DFT results

formula	space group	functional	remark	result
NaCl-type holmium monotelluride (HoTe)	-	r²SCAN+rVV10	4f levels left out	energy above hull 41 meV/atom; states at Fermi level 0.53 per eV per atom; unenhanced Sommerfeld coefficient 2.48 mJ/(mol K²); density 8.65 g/cm³; formation energy with spin-orbit coupling -1.485 eV/atom
LaTeCl	P4/nmm	r²SCAN+rVV10	-	vibrational entropy (50 K) 15.9 J/(mol K); vibrational entropy (100 K) 46.8 J/(mol K); vibrational entropy (200 K) 90.9 J/(mol K); vibrational entropy (298 K) 119.4 J/(mol K); vibrational entropy (600 K) 170.7 J/(mol K); vibrational entropy (1000 K) 208.5 J/(mol K)
ordered Ta<sub>1.5</sub>Nb<sub>1.5</sub>B<sub>2</sub>	Amm2	r²SCAN	-	energy above hull 5 meV/atom; cohesive energy 7.52 eV/atom; states at Fermi level 0.25 per eV per atom; unenhanced Sommerfeld coefficient 2.95 mJ/(mol K²); density 11.39 g/cm³; formation energy with spin-orbit coupling -0.724 eV/atom
CdAsP	I2<sub>1</sub>2<sub>1</sub>2<sub>1</sub>	r²SCAN	-	vibrational entropy (50 K) 15.9 J/(mol K); vibrational entropy (100 K) 39.9 J/(mol K); vibrational entropy (200 K) 77.7 J/(mol K); vibrational entropy (298 K) 104.1 J/(mol K); vibrational entropy (600 K) 154.2 J/(mol K); vibrational entropy (1000 K) 191.7 J/(mol K)